DFT results

According to PBEsol, Mg2Cu3Ge (space group R-3m) has a density of states within about 0.2 eV of the Fermi level of 0.269 states/eV per atom, a Drude plasma energy (mean over directions) of 5.995 eV, a Drude plasma energy (in the basal plane) of 5.848 eV, a Drude plasma energy (along c) of 6.280 eV, a resistivity times mean free path, ρλ (mean over directions) of 12.66 10⁻¹⁶ Ω m² and a resistivity times mean free path, ρλ (in the basal plane) of 13.06 10⁻¹⁶ Ω m².
At the LDA level, ZnHf2N (space group R-3m) shows a density of states within about 0.2 eV of the Fermi level of 0.438 states/eV per atom and a mean Fermi velocity of 4.232 10⁵ m/s.
At the N12 level, Ta3Co3Al2 (space group R32) shows a density of states within about 0.2 eV of the Fermi level of 0.773 states/eV per atom.
At the SCAN level, Ca2PdAgP2 (space group P-6m2) (on the lattice of Ca2PdCuP2) shows a density of states within about 0.2 eV of the Fermi level of 0.156 states/eV per atom.
At the LDA level, a (0001)-oriented film of In3Au2 (thickness ≈ 13 Å) shows a density of states within about 0.2 eV of the Fermi level of 0.391 states/eV per atom.
At the LDA level, NiPtFeMn (space group P4mm) (remark: not the ground state) shows a density of states within about 0.2 eV of the Fermi level of 1.393 states/eV per atom, a mean Fermi velocity of 2.097 10⁵ m/s, a spin polarisation near the Fermi level of -56.38 % and a largest spin moment on one atom of 3.228 μB.
According to r2SCAN, GeSiC (space group P-3m1) (under biaxial strain of -3.6% in the (0001) plane) has a density of states within about 0.2 eV of the Fermi level of 0.155 states/eV per atom.
At the PBEsol level, HfTi5Ge4 (space group P4/m) shows a density of states within about 0.2 eV of the Fermi level of 0.809 states/eV per atom.
At the r²SCAN+SOC level, Al2La6O (space group Fm-3m) shows a density of states within about 0.2 eV of the Fermi level of 0.908 states/eV per atom.
According to PBEsol, ZnRh2Np2 (space group P4/mbm) has a density of states within about 0.2 eV of the Fermi level of 2.421 states/eV per atom, a spin polarisation near the Fermi level of 72.77 %, a shear modulus (Hill average) of 30.92 GPa, a Young's modulus (Hill average) of 85.92 GPa, an elastic constant C11 of 156.8 GPa and an elastic constant C12 of 99.74 GPa.
According to v2-sregTM, Hf3SiN (space group Cmcm) has a density of states within about 0.2 eV of the Fermi level of 0.390 states/eV per atom.
At the TASK level, Ru2LaSiP (space group I4mm) shows a density of states within about 0.2 eV of the Fermi level of 0.380 states/eV per atom.